Simulation summary

Calculations on tetragonal barium molybdate with derived from HSE06, and from the study of self-trapping (r2SCAN, with the carrier's self-interaction removed), with any spin-orbit correction yield a calculated bandgap with any SOC correction, minus the depth of the hole polaron level of 3.46 eV.